rhombohedral sodium lithium zinc phosphide (NaLi₂Zn₃P₃) (R3m) by r²SCAN+rVV10 → net moment 0.00 μB/formula unit
monoclinic Ni₂GeP₅ (C2/m) by r2SCAN → net moment 0.00 μB/formula unit
monoclinic rhodium aluminum germanide (RhAlGe) (P2₁/m) by r2SCAN → net moment 0.00 μB/formula unit
cubic TiAgAl₂ intermetallic (Fm-3m) by LDA (VWN) → net moment 0.00 μB/formula unit
MoMnN (P2/c) by r2SCAN (remark: another spin order may be lower) → net moment 2.68 μB/formula unit
Ba3Cu2S2F4 (Fmmm) by r2SCAN → net moment 0.00 μB/formula unit
tetragonal NiAu intermetallic (P4/nmm) by r2SCAN (remark: other calculations of this phase find no net moment) → net moment 0.71 μB/formula unit
monoclinic lithium zinc fluoride (Li₂ZnF₄) (C2/m) by r²SCAN+rVV10 → net moment 0.00 μB/formula unit
orthorhombic terbium silver telluride (TbAgTe₂) (P2₁2₁2₁) by r2SCAN (remark: 4f moments left out) → net moment 0.00 μB/formula unit
triclinic strontium niobium bromide (SrNb₃Br₉) (P-1) by r2SCAN → net moment 0.00 μB/formula unit
orthorhombic NbFeNi intermetallic (Pma2) by PBEsol (remark: another spin order may be lower) → net moment 0.77 μB/formula unit
half-Heusler TiPtSn (F-43m) by r2SCAN → net moment 0.00 μB/formula unit
PbMgSc2O5 (Cmcm) by PBEsol → net moment 0.00 μB/formula unit
U3Co2Ge7 (Cmmm) by r2SCAN → net moment 0.00 μB/formula unit
trigonal La₃DyNi₄ intermetallic (P3m1) by r2SCAN (remark: 4f moments left out) → net moment 0.1 μB/formula unit
Bi2CuUS6 (R3) by r²SCAN+rVV10 → net moment 1.0 μB/formula unit